* Fm-3m Al(111) on Pm-3m TbHg(110): r2SCAN+rVV10 ideal work of separation 1.97 J m⁻², shortest interatomic distance across the interface 2.73 Å, contact potential across the interface 0.34 eV